DFT (PBEsol) run on orthorhombic Ba2CuN2Rh (space group No. 47) finished: electron-phonon resistivity at 300 K along the direction of highest conductivity = 5.71 μΩ·cm, ratio of the largest to the smallest principal resistivity = 40.32, Ziman resistivity ρ_e-ph at T = 77 K = 2.44 μΩ·cm, phonon-limited TCR at 300 K = 0.403 % per K, τ_Drude(300 K) = 27.4 fs, PBEsol plasma energy = 3.42 eV